We ran DFT-HSE06 on a (001) slab of Si2BP [I-42d] (2 Si termination above BP, from the bulk band edges) and found that its CBM depth below vacuum is 4.59 eV.